Calculated properties

With r2SCAN+rVV10, we obtain for InTaOF4 [P-1] a magnetic moment of 0.0 μB per atom.
With r2SCAN+rVV10, we obtain for La3P2 [Immm] (remark: the magnetic order is undecided) a magnetic moment of 0.1 μB per atom.